Computed values

According to DFT (PBEsol), PtNiSi2 (Pm) has a conventional cell volume of 214.8 Å³ and a number of atoms in the cell of 16.
At the r2SCAN meta-GGA level, Mg2ZnO3 (P-6m2) shows a unit cell volume of 133.0 Å³, a number of formula units Z of 2 and a volume per atom of 11.08 Å³.
At the SevenNet-l3i5 (machine-learned potential) level, PtIn2 (Fm-3m) shows a unit cell volume of 272.6 Å³ and a number of formula units Z of 4.
At the SCAN+rVV10 level, germanium(II) chloride (Pnma) shows a volume of the conventional unit cell (Z = 4) of 346.7 Å³.